At the r²SCAN level, WGe$_2$ (tungsten digermanide) in P6$_2$22 shows a volume of the unit cell of 135.6 Å³ and a number of formula units Z of 3.

According to r2SCAN+rVV10, Nb6PtAu in Pm-3 has a volume of the unit cell (8 atoms) of 141.1 Å³.

According to MACE-MPA-0 (machine-learned potential), Al$_2$InGaPSb$_3$ in Amm2 has a volume of the unit cell of 464.1 Å³, a number of formula units Z of 2 and a volume per atom of 29.01 Å³.

According to r2SCAN+rVV10, ZnInAsTe in Pmn21 has a volume of the unit cell (8 atoms) of 225.0 Å³.

According to PBE, ZrV2B6 in P6/mmm has a volume of the unit cell of 77.67 Å³, a number of formula units Z of 1 and a volume per atom of 8.630 Å³.

According to r²SCAN, Os$_2$AlSi in Pmma has a volume of the unit cell (8 atoms) of 104.1 Å³ and a volume per atom of 13.01 Å³.

At the PBEsol level, Cd$_2$ZnN$_2$ in I4/mmm shows a volume of the unit cell of 144.7 Å³ and a number of atoms in the cell of 10.

According to SevenNet-0 (machine-learned potential), CrMoB2 in Amm2 has a volume of the unit cell of 75.46 Å³, a number of atoms in the cell of 8 and a volume per atom of 9.433 Å³.

According to RPBE, Li$_2$Co$_3$Ni$_3$C$_2$ in P-4m2 has a volume of the unit cell (10 atoms) of 106.7 Å³.

At the r²SCAN level, Co$_2$NiZnN in P4/mmm shows a volume of the unit cell (5 atoms) of 52.00 Å³ and a volume per atom of 10.40 Å³.

At the r2SCAN+D4 level, POBr$_9$ in P2$_1$/m shows a volume of the unit cell (Z = 2) of 733.9 Å³.

According to PBE0, Cs$_3$RbPb$_5$Po(CO$_3$)$_4$F$_4$ in R3m has a volume of the unit cell (hexagonal axes) of 1771 Å³, a number of formula units Z of 3 and a volume per atom of 19.68 Å³.